NbV2B (Cmcm); DFT (r2SCAN); C_abs/V of a small sphere in water (400–700 nm): 10 μm²/μm³; C_abs/V of a small sphere in water (700–1350 nm): 4.3 μm²/μm³